Simulation summary

1. CoIn$_{6}$Bi$_{2}$ (P$\bar{6}$2m): r2SCAN+rVV10 DOS at the Fermi level 0.51 per eV per atom
2. TaNb$_{4}$Mo$_{5}$ (P4/mmm): DFT (r2SCAN) DOS at the Fermi level 0.58 per eV per atom